Computed values

PBEsol run on ScZnAsO (space group R-3m) finished: volume of the conventional unit cell (hexagonal axes, 24 atoms) = 366.4 Å³, volume per atom = 15.27 Å³
r2SCAN+rVV10 run on monoclinic zirconium(IV) molybdate (space group C2/m) finished: volume of the conventional unit cell = 313.9 Å³, number of formula units Z = 2, volume per atom = 14.27 Å³
PBEsol run on Hf2NiP (space group Amm2) finished: volume of the conventional unit cell = 126.1 Å³, number of formula units Z = 2
LDA run on orthorhombic SnZn₂Cs₄Si (space group Amm2) finished: volume of the conventional unit cell (16 atoms) = 593.2 Å³
optB88-vdW run on cubic ordered HgTe₀.₇₅Se₀.₂₅ (space group P4̄3m) finished: volume of the conventional unit cell = 268.5 Å³, number of atoms in the cell = 8
PET-MAD-S 1.6+D3(BJ) (machine-learned potential) run on monoclinic ordered NbBr₃.₅Cl₀.₅ (space group Cm) finished: volume of the conventional unit cell = 570.2 Å³, number of atoms in the cell = 20
EAM (force field) run on triclinic Al₅Ag₄ (space group P1̄) finished: volume of the conventional unit cell (Z = 1) = 150.3 Å³, volume per atom = 16.70 Å³
r²SCAN run on Ge5Si3 (space group P3m1) finished: volume of the conventional unit cell = 346.8 Å³, number of atoms in the cell = 16, volume per atom = 21.68 Å³
r2SCAN+rVV10 run on monoclinic Fe₂NiO₂F₄ (space group C2/m) finished: volume of the conventional unit cell (Z = 2) = 193.3 Å³
r²SCAN run on tetragonal ZnMnGe (space group P4/nmm) finished: volume of the conventional unit cell = 93.48 Å³, number of formula units Z = 2, volume per atom = 15.58 Å³
r²SCAN run on orthorhombic cobalt phosphosulphide (space group Pmn2₁) finished: volume of the conventional unit cell (6 atoms) = 80.71 Å³, volume per atom = 13.45 Å³
PBE run on cubic Ni₁₆Nb₆Ge₇ (space group Fm3̄m) finished: volume of the conventional unit cell = 1503 Å³, number of formula units Z = 4
r²SCAN run on hexagonal diamond elemental tin finished: volume of the conventional unit cell = 141.5 Å³, number of atoms in the cell = 4
r2SCAN+rVV10 run on tetragonal HfSn₂O₄ (space group P4₂/mbc) finished: volume of the conventional unit cell = 473.5 Å³, number of formula units Z = 4
MEAM (force field) run on tetragonal NiPd₄ (space group I4/mmm) finished: volume of the conventional unit cell = 140.7 Å³, number of formula units Z = 2
PBEsol run on orthorhombic Au₄PbSiP₂Bi₂ (space group Amm2) finished: volume of the conventional unit cell (Z = 2) = 492.5 Å³
PBEsol run on MnFe2CoNi (space group P4mm) (remark: doubtful) finished: volume of the conventional unit cell = 106.3 Å³, number of atoms in the cell = 10
PBEsol run on tetragonal Al₂Ag₂La (space group P4/nmm) finished: volume of the conventional unit cell (10 atoms) = 207.4 Å³, volume per atom = 20.74 Å³
r2SCAN+rVV10 run on triclinic C₆H₄CuN₅ (space group P1̄) finished: volume of the conventional unit cell (Z = 2) = 318.7 Å³
PBEsol run on cubic La₃MgO (space group Pm3̄m) finished: volume of the conventional unit cell (5 atoms) = 128.4 Å³
PBE run on CrV2N3 (space group R-3m) finished: volume of the conventional unit cell (hexagonal axes) = 152.6 Å³, number of atoms in the cell = 18
MS2 run on orthorhombic AlRuTa₂ (space group Immm) finished: volume of the conventional unit cell = 125.8 Å³, number of formula units Z = 2
LDA run on Ga2NAs (space group R3m) finished: volume of the conventional unit cell (hexagonal axes, Z = 3) = 196.3 Å³, volume per atom = 16.36 Å³
r2SCAN+rVV10 run on InGeTe3 (space group P-31m) finished: volume of the conventional unit cell = 320.0 Å³, number of formula units Z = 2